Simulation summary

| formula | symmetry | theory | result |
|---|---|---|---|
| cobalt indium carbide Co$_3$InC | #221 | r2SCAN | unit cell volume 56.00 Å³; number of formula units Z 1 |
| sodium tungsten oxide Na$_4$WO$_5$ | #2 | r2SCAN | unit cell volume 237.4 Å³; number of formula units Z 2 |
| MgMnRh14 | P4/mmm | r2SCAN | unit cell volume (Z = 1) 221.4 Å³ |
| Ca$_8$Sn$_{15}$SiO$_{40}$ | #8 | HSE06 | unit cell volume 1788 Å³; number of formula units Z 2 |
| ruthenium silicide RuSi$_2$ | #225 | optB88-vdW | unit cell volume (12 atoms) 186.5 Å³; volume per atom 15.54 Å³ |
| In$_2$AlP$_2$As | #156 | TM | unit cell volume 146.5 Å³; number of atoms in the cell 6 |
| Mg2Zr3F15 | P2/m | r2SCAN | unit cell volume 345.8 Å³; number of formula units Z 1 |
| SrAl$_2$Te$_2$Se$_2$ | #30 | MACE-MPA-0+D3(BJ) (machine-learned potential) | unit cell volume (Z = 2) 411.2 Å³ |